DFT results

Compound & Space group & Method & net magnetic moment per f.u. [μ_B] \\
\hline
Hf10Ta2Be4HgSi8Te4 & P2/m & r2SCAN+rVV10 & 0.00 \\